Computed values

r2SCAN gives AcI3 (space group I4/m) a density of 4.77 g/cm³ and a cohesive energy of 3.64 eV/atom.
r2SCAN predicts that BaPtIn3 (space group I4mm) has a density of 8.32 g/cm³, an energy above competing phases of 2 meV/atom, a cohesive energy of 3.67 eV/atom and a states at Fermi level of 0.49 per eV per atom.
r2SCAN gives BaZnPb (space group P6_3/mmc) a density of 6.87 g/cm³, an energy above competing phases of 19 meV/atom, a cohesive energy of 2.66 eV/atom and a states at Fermi level of 0.14 per eV per atom.
r2SCAN gives Hf3Zr4Co2B10 (space group Cmmm) (no spin) a density of 8.67 g/cm³, a cohesive energy of 6.82 eV/atom and a states at Fermi level of 0.30 per eV per atom.
PBEsol gives Li3SbS4 (space group R3c) a density of 2.67 g/cm³.
r2SCAN predicts that CsNb2S4 (space group Pmm2) has a density of 4.26 g/cm³, an energy above competing phases of -34 meV/atom, a cohesive energy of 5.08 eV/atom and a states at Fermi level of 0.37 per eV per atom.
r2SCAN+rVV10 predicts that Cs3Sn3Bi (space group R3c) has a density of 4.83 g/cm³, an energy above competing phases of 32 meV/atom and a cohesive energy of 2.59 eV/atom.
r2SCAN predicts that Al3WN5 (space group P1) has a density of 4.93 g/cm³, an energy above competing phases of 227 meV/atom and a cohesive energy of 5.76 eV/atom.